We ran r²SCAN on Na₄TeO₅ (P1̄, #2) and found that its elastic tensor component C45 is 9.4 GPa, its elastic tensor component C46 is -1.7 GPa and its elastic tensor component C56 is -1.6 GPa.
We ran r²SCAN on AgPd₆Fe₂ (C2/m, #12) and found that its elastic tensor component C44 is 82.6 GPa, its elastic tensor component C55 is 52.0 GPa, its elastic tensor component C66 is 64.8 GPa, its elastic tensor component C15 is 28.2 GPa, its elastic tensor component C25 is 3.1 GPa and its elastic tensor component C35 is -27.2 GPa.
When BI₃ (P6₃/m, #176) is calculated with r²SCAN+rVV10, the elastic tensor component C11 is 19.2 GPa, the elastic tensor component C12 is 3.1 GPa, the elastic tensor component C13 is 4.0 GPa, the elastic tensor component C33 is 13.4 GPa and the elastic tensor component C44 is 4.0 GPa.
When Zr₅ScC₆ (C2/m, #12) is calculated with r²SCAN, the elastic tensor component C46 is 6.8 GPa.
We ran r²SCAN on Gd₃BO₃S₃ (P1̄, #2) and found that its elastic tensor component C44 is 47.1 GPa, its elastic tensor component C55 is 54.4 GPa, its elastic tensor component C66 is 46.5 GPa, its elastic tensor component C14 is -3.2 GPa, its elastic tensor component C15 is 9.2 GPa and its elastic tensor component C16 is 2.4 GPa.
We ran r²SCAN+U on Fe9Ga7O24 (P1) and found that its elastic tensor component C11 is 321 GPa, its elastic tensor component C12 is 149 GPa, its elastic tensor component C13 is 135 GPa, its elastic tensor component C22 is 283 GPa, its elastic tensor component C23 is 140 GPa and its elastic tensor component C33 is 278 GPa.
We ran r²SCAN on AuAg₃Sr (I4mm, #107) and found that its elastic tensor component C11 is 70.0 GPa, its elastic tensor component C12 is 53.6 GPa, its elastic tensor component C13 is 62.6 GPa, its elastic tensor component C33 is 99.8 GPa, its elastic tensor component C44 is 19.5 GPa and its elastic tensor component C66 is 20.6 GPa.
We ran r²SCAN on GaY (Cmcm, #63) and found that its elastic tensor component C11 is 116 GPa, its elastic tensor component C12 is 43.6 GPa, its elastic tensor component C13 is 52.3 GPa, its elastic tensor component C22 is 144 GPa, its elastic tensor component C23 is 33.9 GPa and its elastic tensor component C33 is 130 GPa.
When Mn₉W₂Sc (C2, #5) is calculated with r²SCAN, the elastic tensor component C11 is 199 GPa, the elastic tensor component C12 is 55.7 GPa, the elastic tensor component C13 is 32.8 GPa, the elastic tensor component C22 is 185 GPa, the elastic tensor component C23 is 34.5 GPa and the elastic tensor component C33 is 187 GPa.
We ran r²SCAN on BaPdPtO6 (P312) and found that its elastic tensor component C11 is 174 GPa, its elastic tensor component C12 is 98.4 GPa, its elastic tensor component C13 is 59.5 GPa, its elastic tensor component C33 is 107 GPa, its elastic tensor component C44 is 33.2 GPa and its elastic tensor component C15 is -13.3 GPa.
When SnFeZnF₆ (C2, #5) is calculated with r²SCAN+U, the elastic tensor component C11 is 95.6 GPa, the elastic tensor component C12 is 53.1 GPa, the elastic tensor component C13 is 49.2 GPa, the elastic tensor component C22 is 86.0 GPa, the elastic tensor component C23 is 46.3 GPa and the elastic tensor component C33 is 63.3 GPa.
When SrAuAs (P63/mmc) is calculated with r²SCAN, the elastic tensor component C11 is 146 GPa, the elastic tensor component C12 is 63.2 GPa, the elastic tensor component C13 is 26.1 GPa, the elastic tensor component C33 is 83.1 GPa and the elastic tensor component C44 is 28.4 GPa.
When MnCu8Zn2 (P-1) is calculated with r²SCAN, the elastic tensor component C11 is 236 GPa, the elastic tensor component C12 is 88.9 GPa, the elastic tensor component C13 is 101 GPa, the elastic tensor component C22 is 243 GPa, the elastic tensor component C23 is 94.6 GPa and the elastic tensor component C33 is 233 GPa.
We ran r²SCAN on Pt6Zn5Al (Immm) and found that its elastic tensor component C44 is 85.2 GPa, its elastic tensor component C55 is 119 GPa and its elastic tensor component C66 is 83.4 GPa.
When NbTlO₃ (R3̄, #148) is calculated with r²SCAN+rVV10, the elastic tensor component C15 is 7.5 GPa.
We ran r²SCAN on SnIr₃Ca₂ (R3̄m, #166) and found that its elastic tensor component C11 is 224 GPa, its elastic tensor component C12 is 107 GPa, its elastic tensor component C13 is 97.5 GPa, its elastic tensor component C33 is 245 GPa, its elastic tensor component C44 is 49.0 GPa and its elastic tensor component C14 is 14.0 GPa.
We ran r²SCAN on Cr3CoN (Cmcm) and found that its elastic tensor component C44 is 108 GPa.
We ran r²SCAN on CaAl5 (P6/mmm) and found that its elastic tensor component C11 is 101 GPa, its elastic tensor component C12 is 42.8 GPa, its elastic tensor component C13 is 43.8 GPa, its elastic tensor component C33 is 148 GPa and its elastic tensor component C44 is 31.0 GPa.
We ran r²SCAN on BaGeF₆ (Fm3̄m, #225) and found that its elastic tensor component C11 is 117 GPa, its elastic tensor component C12 is 10.4 GPa and its elastic tensor component C44 is 4.6 GPa.
We ran r²SCAN+U on InNiLa₂O₆ (P2₁/c, #14) and found that its elastic tensor component C11 is 244 GPa, its elastic tensor component C12 is 130 GPa, its elastic tensor component C13 is 110 GPa, its elastic tensor component C22 is 205 GPa, its elastic tensor component C23 is 99.8 GPa and its elastic tensor component C33 is 205 GPa.
When Pt₃RhSb₄ (P2/m, #10) is calculated with r²SCAN, the elastic tensor component C46 is 0.7 GPa.
We ran r²SCAN on Hf₃ScN₄ (Pm3̄m, #221) and found that its elastic tensor component C11 is 571 GPa, its elastic tensor component C12 is 117 GPa and its elastic tensor component C44 is 159 GPa.
When SnSb7 (Pm) is calculated with r²SCAN+rVV10, the elastic tensor component C46 is 5.6 GPa.
When Ag2MgGaTe4 (I-4) is calculated with r²SCAN+rVV10, the elastic tensor component C11 is 51.2 GPa, the elastic tensor component C12 is 42.5 GPa, the elastic tensor component C13 is 42.5 GPa, the elastic tensor component C33 is 51.8 GPa, the elastic tensor component C44 is 11.3 GPa and the elastic tensor component C66 is 12.8 GPa.
When ScTaCo4 (F-43m) is calculated with r²SCAN, the elastic tensor component C11 is 271 GPa, the elastic tensor component C12 is 141 GPa and the elastic tensor component C44 is 96.3 GPa.
We ran r²SCAN on ordered NiGe₀.₅Si₀.₅ (Pmc2₁, #26) and found that its elastic tensor component C44 is 128 GPa, its elastic tensor component C55 is 128 GPa and its elastic tensor component C66 is 95.6 GPa.
When Cs₃OCl (Pnma, #62) is calculated with r²SCAN+rVV10, the elastic tensor component C44 is 7.7 GPa, the elastic tensor component C55 is 7.8 GPa and the elastic tensor component C66 is 12.8 GPa.
We ran r²SCAN+rVV10 on C₄H₁₂AlF₅N₁₀ (Fdd2, #43) and found that its elastic tensor component C11 is 68.0 GPa, its elastic tensor component C12 is 37.2 GPa, its elastic tensor component C13 is 26.5 GPa, its elastic tensor component C22 is 45.4 GPa, its elastic tensor component C23 is 18.1 GPa and its elastic tensor component C33 is 62.0 GPa.
We ran r²SCAN on Y₃As₂Se (Immm, #71) and found that its elastic tensor component C11 is 154 GPa, its elastic tensor component C12 is 25.3 GPa, its elastic tensor component C13 is 67.9 GPa, its elastic tensor component C22 is 202 GPa, its elastic tensor component C23 is 25.3 GPa and its elastic tensor component C33 is 151 GPa.
We ran r²SCAN on TiO₅S (C2/c, #15) and found that its elastic tensor component C46 is -29.4 GPa.
When Rh5Ir (C2/m) is calculated with r²SCAN, the elastic tensor component C44 is 211 GPa, the elastic tensor component C55 is 159 GPa, the elastic tensor component C66 is 211 GPa, the elastic tensor component C15 is 36.0 GPa, the elastic tensor component C25 is -0.6 GPa and the elastic tensor component C35 is -37.7 GPa.
When TaNb3V8 (P3m1) is calculated with r²SCAN, the elastic tensor component C11 is 268 GPa, the elastic tensor component C12 is 166 GPa, the elastic tensor component C13 is 165 GPa, the elastic tensor component C33 is 267 GPa, the elastic tensor component C44 is 40.1 GPa and the elastic tensor component C14 is -1.0 GPa.